{"formula": "GdYO2Br2", "sg": "P4mm, No. 99", "xc": "r2SCAN+rVV10", "Néel temperature [K]": 2.7, "mean-field critical temperature [K]": 6.8, "paramagnetic Curie temperature θp [K]": -7.3, "magnon energy bandwidth [meV]": 0.50, "maximum magnon velocity [km/s]": 0.21}
{"formula": "CaNi4Sn", "sg": "F-43m, No. 216", "xc": "r²SCAN", "reflectance at a wavelength of 450 nm [%]": 46, "reflectance at a wavelength of 550 nm [%]": 46, "reflectance at a wavelength of 633 nm [%]": 50, "reflectance at a wavelength of 650 nm [%]": 54}
{"formula": "amorphous Al80Mg14Zr6 oxide", "xc": "r2SCAN+rVV10", "remark": "a learned potential made the glass", "specific heat capacity in the harmonic approximation at 100 K [J/(g K)]": 0.223, "specific heat capacity in the harmonic approximation at 150 K [J/(g K)]": 0.391, "specific heat capacity in the harmonic approximation at 200 K [J/(g K)]": 0.538, "specific heat capacity in the harmonic approximation at 250 K [J/(g K)]": 0.659, "specific heat capacity in the harmonic approximation at 300 K [J/(g K)]": 0.753, "specific heat capacity in the harmonic approximation at 400 K [J/(g K)]": 0.882}
{"formula": "EuScGe", "sg": "I4/mmm, No. 139", "xc": "r²SCAN", "K0 [GPa]": 51}
{"formula": "La2NiIn10", "sg": "I4/mmm, No. 139", "xc": "r²SCAN", "enthalpy of formation [eV atom⁻¹]": -0.35}
{"formula": "Rb2UI2Br4", "sg": "C2/m, No. 12", "xc": "r2SCAN+U", "main component Vzz of the EFG tensor at Rb [×10²¹ V/m²]": 0.56, "Rb quadrupolar asymmetry parameter ηQ": 0.35, "Rb quadrupolar coupling constant CQ (absolute value) [MHz]": 1.81, "highest nuclear quadrupole resonance frequency of rubidium [MHz]": 0.925, "main component Vzz of the EFG tensor at I [×10²¹ V/m²]": 10.4, "I quadrupolar asymmetry parameter ηQ": 0.19}
{"formula": "Ca7V3N9", "sg": "P21/m, No. 11", "xc": "r2SCAN shifted to the HSE06 gap", "calculated offset of the absorption onset above the band gap [eV]": 0.01, "direct absorption coefficient at 589 nm [per μm]": 6.4, "theoretical maximum power conversion efficiency of a 0.5 μm thick solar cell from direct absorption [%]": 32.5}
{"formula": "PON (phosphorus oxynitride)", "sg": "Ima2, No. 46", "xc": "r²SCAN", "volume per atom [A^3/atom]": 13.2}
{"formula": "TiCuB", "sg": "Cmcm, No. 63", "xc": "LDA", "volume per atom [A^3/atom]": 10.3}
{"formula": "TiRuP", "sg": "Pnma, No. 62", "xc": "r²SCAN", "Ru quadrupolar coupling constant CQ (absolute value) [MHz]": 36.8, "highest nuclear quadrupole resonance frequency of ruthenium [MHz]": 11.0, "main component Vzz of the EFG tensor at P [×10²¹ V/m²]": 1.12, "P quadrupolar asymmetry parameter ηQ": 0.22}
{"formula": "Co2SbTe3", "sg": "Pm, No. 6", "xc": "r2SCAN + SOC", "spin part of the magnetisation [T]": 0.09}
{"formula": "Ni8Ir15Au4", "sg": "C2/m, No. 12", "xc": "r²SCAN", "volume per atom [A^3/atom]": 13.8}
{"formula": "Ni4Rh4Zn", "sg": "I4/mmm, No. 139", "xc": "r²SCAN", "Fermi-level density of states [per eV per atom]": 0.73}
{"formula": "CdAs", "sg": "Pbca, No. 61", "xc": "r2SCAN+rVV10", "total magnetic moment per atom [μB per atom]": 0.00}
{"formula": "TaPtGe", "sg": "P21/m", "xc": "r²SCAN", "K0 [GPa]": 194}
{"formula": "YMn8Fe4", "sg": "Cm, No. 8", "xc": "r²SCAN", "average Bader charge of Y [e]": 1.65, "average Bader charge of Mn [e]": 0.06, "average Bader charge of Fe [e]": -0.54}